{"formula": "SrAl2H2", "sg": "P-3m1, trigonal", "xc": "PET-OMat-S (machine-learned potential)", "formation energy from the elements [eV per atom]": -0.30}
{"formula": "Zr6Ru5Pd", "sg": "Immm, orthorhombic", "xc": "DFT (PBEsol)", "formation energy from the elements [eV per atom]": -0.61}
{"formula": "MgSc2O4", "sg": "Cmce", "xc": "hybrid DFT (HSE06)", "formation energy from the elements [eV per atom]": -3.24}
{"formula": "AgCu2SbSe4", "sg": "I-42m, tetragonal", "xc": "r2SCAN+rVV10", "formation energy from the elements [eV per atom]": -0.18}
{"formula": "AgCdRhCl6", "sg": "P-31c, trigonal", "xc": "DFT (r2SCAN)", "formation energy from the elements [eV per atom]": -0.98}
{"formula": "Zr3RuS6", "sg": "R-3, rhombohedral", "xc": "DFT (r2SCAN)", "formation energy from the elements [eV per atom]": -1.55}
{"formula": "Cs2Li4Br3Cl3", "sg": "I222, orthorhombic", "xc": "DFT-LDA", "formation energy from the elements [eV per atom]": -1.95}
{"formula": "PdCuZn2", "sg": "P4/mmm", "xc": "DFT (r2SCAN)", "formation energy from the elements [eV per atom]": -0.34}